* Ba3Fe3NbSi2O14 in P321, at 300 K: r2SCAN+U frequency below which phonons contribute 50% of κ_L in 100 nm grains 52 cm⁻¹, frequency below which phonons contribute 90% of κ_L in 100 nm grains 240 cm⁻¹
* gupeiite (Fe3Si), -1.6% uniaxial strain parallel to [001]: PET-OMat-S (machine-learned potential) wavenumber of the lowest-lying optical phonon at the Brillouin zone centre (negative if imaginary) 250.8 cm⁻¹
* WScN3 in R3c, rhombohedral, H in an interstitial position: HSE06 hybrid DFT charge-state transition level (+1/0) referenced to the VBM 2.44 eV, charge-state transition level (+1/0) under the CBM 0.00 eV
* Al3CuNd in I4mm, tetragonal: HSE06 hybrid DFT density of electronic states g(E) within roughly 0.2 eV on either side of the Fermi level 0.219 states/eV per atom, spin polarization P close to the Fermi level -10.80 %, largest atomic spin magnetic moment 3.048 μ_B
* PdCu7P8N16(103) in I-4, tetragonal: r2SCAN meta-GGA surface energy σ 1.37 J/m^2
* RhGdLiSb in F-43m, cubic: r2SCAN meta-GGA E_hull 46 meV/atom, energy of cohesion 4.28 eV per atom, crystallographic density D_x 8.76 g/cm3, ΔH_f (incl. SOC) -0.886 eV per atom
* SnPdY in P31m, trigonal: r2SCAN meta-GGA unit-cell edge length a 7.497 Å, c-axis lattice parameter 4.016 Å
* FeRh2Si in Cmcm, orthorhombic: r2SCAN meta-GGA Rh 4d projected DOS at the Fermi level (states/eV per Rh atom) 0.35, Fe 3d projected DOS at the Fermi level (states/eV per Fe atom) 0.78, Si 3p projected DOS at the Fermi level (states/eV per Si atom) 0.14
* C12H8Cu3N14O6 in P-1: r2SCAN+rVV10 3d orbital population per Cu atom (occupied states) 9.3, barycentre of the filled part of the Cu 3d band referenced to the valence band edge E_v -2.30 eV, 2p orbital population per C atom (occupied states) 2.5, barycentre of the filled part of the C 2p band referenced to the valence band edge E_v -5.65 eV, 2p orbital population per O atom (occupied states) 4.7, barycentre of the filled part of the O 2p band referenced to the valence band edge E_v -4.02 eV
* CuMgPtO4 in Imma: r2SCAN meta-GGA E_hull 46 meV/atom, energy of cohesion 4.56 eV per atom, crystallographic density D_x 7.33 g/cm3, ΔH_f (incl. SOC) -1.338 eV per atom
* MoP in P-6m2, +1.5% shear strain between [11-20] and [1-100]: mBEEF density of electronic states g(E) within roughly 0.2 eV on either side of the Fermi level 0.378 states/eV per atom, average v_F 6.285 10⁵ m/s, free-carrier plasma energy averaged over all directions 5.450 eV, direction-averaged ρλ 11.50 10⁻¹⁶ Ω m²
* KSbP2Se6 in P21: r2SCAN+rVV10 bulk modulus B_0 19 GPa
* Mg3FeRu3Sb2TeO20 in Cmm2: r2SCAN meta-GGA (remark: the magnetic order is undecided) maximum local magnetic moment 3.51 μ_B, magnetic polarization J 0.12 T, magnetic energy difference ΔE = E_other − E_FM (lowest-energy other order) 0.0 meV per magnetic atom
* AlCr8 in I4/mmm, tetragonal: MGGAC density of electronic states g(E) within roughly 0.2 eV on either side of the Fermi level 0.689 states/eV per atom
* VBiCaO5 in Pbca, orthorhombic: HSE06 hybrid DFT ε_∞ 3.94, real part of the refractive index 1.99, refractive index anisotropy (Δn) 0.047, optical reflectivity at photon energies below E_g 0.109, electronic polarisability 14.0 Å³ per formula unit
* CdTlKF4 in I4mm, tetragonal: r2SCAN meta-GGA first-neighbor distance r(Cd–F) 2.19 Å, first-neighbor distance r(Tl–F) 2.46 Å, first-neighbor distance r(K–F) 2.60 Å